DFT results

| Crystal | Space group | Functional | Result |
|---|---|---|---|
| Re4MnC2 | No. 164 | r2SCAN | mean atomic volume 12.0 A^3/atom |
| ScPd2Be2Al | No. 65 | PBEsol with the coupling to phonons | Sommerfeld coefficient 14.41 mJ/(mol K²) |
| NaZnP | No. 216 | r2SCAN | max. longitudinal piezoelectric e coefficient 2.03 C/m2; maximum longitudinal piezoelectric strain coefficient d 86.5 pC/N; highest longitudinal piezoelectric g coefficient 217.0 mV m/N; largest shear piezoelectric strain coefficient in any orientation 149.8 pC/N; hydrostatic piezoelectric coefficient dh 0.0 pC/N; maximum longitudinal thickness-mode coupling k_t² 29.6 % |
| Ag3SbCl6 | C2/m | r2SCAN | mean atomic volume 26.0 A^3/atom |
| BaIn2O4 | Fd-3m | PBEsol, harmonic | softest optical mode frequency at q = 0 in GGA-PBEsol (negative if unstable) 95 cm-1; PBEsol wavenumber of the highest mode at q = 0 with no LO-TO correction 579 cm-1; min ωph(q) over cell-doubling q (PBEsol, < 0 if imaginary) 41 cm-1; PBEsol minimum phonon frequency ω_min (negative if imaginary, otherwise set to 0) 0 cm-1; maximum phonon frequency (PBEsol) 579 cm-1; ⟨ωph⟩ from PBEsol 271 cm-1 |
| (H3O)H2OF | No. 12 | r2SCAN+rVV10 | calculated energy band gap 6.59 eV |
| Re3Cl13 | No. 1 | r2SCAN+rVV10 | largest atom-resolved magnetic moment 0.63 μ_B; μ0M 0.00 T; energy of the lowest non-ferromagnetic order relative to the ferromagnetic state -38 meV per magnetic atom |
| La2PSe | No. 123 | LDA | mean atomic volume 26.4 A^3/atom |